[HSE06 hybrid DFT] NbMg2N3 (#15): magnetic moment = 0.00 μB/formula unit
[r2SCAN meta-GGA] PdNiV (#12): net moment per formula unit = 0.00 μB
[r²SCAN+rVV10] ScMnKTe3 (#63): net moment = 0.00 μB per formula unit
[r²SCAN+rVV10] SnKBr3 (#33): total magnetic moment per formula unit = 0.00 μB
[r²SCAN+rVV10] Pb(OH)2 (Fdd2): net moment per formula unit = 0.00 μB
[PBEsol+SOC] InCuCo2 (#123) (remark: another spin order may be lower): total magnetic moment = 2.73 μB per formula unit
[HSE06 hybrid DFT] thortveitite-type Tm2Si2O7 (remark: not the ground state): magnetic moment per formula unit = 4.00 μB
[r2SCAN meta-GGA] Na4TiO4 (P-1): net moment = 0.00 μB/formula unit
[WC] Mn3Fe2Co (Pm) (remark: another spin order may be lower): magnetic moment per formula unit = 9.04 μB
[r²SCAN0] CsBF4 (Pnma): net magnetic moment = 0.00 μB/formula unit
[DFT (PBEsol)] OsRbCsCl4Br2 (#119) (remark: another spin order may be lower): total magnetic moment = 2.00 μB per formula unit
[r2SCAN meta-GGA] Pb3O4 (#14): net moment = 0.00 μB per formula unit
[vdW-DF3-opt2] Os4LaSb12 (#204): magnetic moment = 0.00 μB per formula unit
[r2SCAN meta-GGA] Ti4Hg2N3 (#164): total spin moment = 0.00 μB per formula unit
[r²SCAN+U+rVV10] TiMnNaBr6 (#149) (remark: the magnetic order is undecided): total spin moment = 0.00 μB/formula unit
[r²SCAN+U] orthorhombic Mo3Cr2O12: magnetic moment = 0.00 μB per formula unit
[DFT (PBEsol)] Nb2Sc3Li3C4 (#166): total spin moment = 0.00 μB per formula unit
[DFT-LDA] ZnCu2Hf3 (#123): total magnetic moment = 0.00 μB per formula unit
[HSE06 hybrid DFT] L12 GaFe3: net magnetic moment = 7.84 μB/formula unit
[r2SCAN meta-GGA] Li7SbSe2 (I4/mmm): total spin moment = 0.00 μB/formula unit
[DFT-LDA] AuIr (#221): total magnetic moment = 0.00 μB per formula unit
[r²SCAN+rVV10] ZnAg2TeI2 (#44): magnetic moment = 0.00 μB per formula unit
[DFT (PBEsol)] FeNi7B4 (Cmm2) (remark: another spin order may be lower): net moment = 1.83 μB per formula unit
[DFT (PBEsol)] FeWMnB2 (#65) (remark: other calculations of this phase find no net moment): magnetic moment per formula unit = 2.06 μB
[DFT (PBEsol)] ZnLa2VO6 (R-3) (remark: another spin order may be lower): magnetic moment = 1.0 μB per formula unit
[r2SCAN meta-GGA] Lu2O5C (#63): net moment per formula unit = 0.00 μB
[r2SCAN meta-GGA] Ti5C2S (P63/mmc): magnetic moment = 0.00 μB per formula unit
[r2SCAN meta-GGA] BaGeSi (I41md): magnetic moment per formula unit = 0.00 μB
[r²SCAN+rVV10] CdTl3Cl5 (#140): net moment = 0.00 μB/formula unit
[BLYP] Sc3CoIn2 (P4/mmm) (remark: doubtful: the run may have ended in a false, metastable or unconverged electronic or spin state): net magnetic moment = 0.64 μB per formula unit
[r²SCAN+rVV10] Zn3ScP3 (#160): total spin moment = 0.00 μB per formula unit
[r²SCAN+rVV10] ReCd8Hg2MgS12 (#1) (remark: the magnetic order is undecided): magnetic moment = 0.00 μB/formula unit